Calculated properties

tetragonal La-Ni-Ag compound La6NiAg (No. 139) was studied in DFT (r2SCAN), where its Fermi-level density of states equals 1.13 per eV per atom.